Computed values

ScInN2 (P4/mmm, #123) | PBE | volume of the unit cell: 49.31 Å³ | number of atoms in the cell: 4 | volume per atom: 12.33 Å³
Cs2La2GeTe2 (R-3m) | vdW-DF-cx | unit-cell volume (hexagonal axes, Z = 3): 932.6 Å³ | volume per atom: 44.41 Å³
Pt6SiGe3 (C2/m, #12) | PBEsol | cell volume V: 312.9 Å³ | number of formula units Z: 2 | volume per atom: 15.65 Å³
InY2AlN4 (P3m1, #156) | PBEsol | unit cell volume: 123.0 Å³ | number of formula units Z: 1 | volume per atom: 15.38 Å³
CsRbPdSe2 (Imm2, #44) | r2SCAN | volume of the unit cell: 312.9 Å³ | number of atoms in the cell: 10
CaYNiF7 (Pmn21) | r2SCAN+U | volume of the unit cell (40 atoms): 521.6 Å³
TaNb2Ge2 (P4/mbm, #127) | PBEsol | unit cell volume (Z = 2): 163.1 Å³ | volume per atom: 16.31 Å³
Cs2SiCl4Br2 (I4/mmm, #139) | LDA | unit-cell volume (Z = 2): 501.3 Å³
cubic perovskite BaRuO3 | SevenNet-0 (machine-learned potential) | volume of the conventional unit cell: 67.27 Å³ | number of formula units Z: 1
Sc3Al2N5 (C2/m, #12) | PBE | volume of the unit cell: 207.9 Å³ | number of formula units Z: 2
ScGeTaO6 (P42nm) | SevenNet-0 (machine-learned potential) | volume of the conventional unit cell: 203.9 Å³ | number of formula units Z: 2 | volume per atom: 11.33 Å³
Sm12Mn6Hg (Im-3) | PBE | volume of the unit cell (Z = 2): 973.6 Å³
hexagonal NbSi2 | rVV10 | volume of the conventional unit cell: 135.2 Å³ | number of atoms in the cell: 9
GaAlN2 (P3m1) | PBEsol | unit cell volume: 43.77 Å³ | number of formula units Z: 1
rock-salt CdTe (Fm-3m, #225) | PET-OMAD-S (machine-learned potential) | unit cell volume (8 atoms): 215.4 Å³ | volume per atom: 26.92 Å³
La4BiSb3 (Pm-3m) | SevenNet-0 (machine-learned potential) | conventional cell volume (Z = 1): 284.3 Å³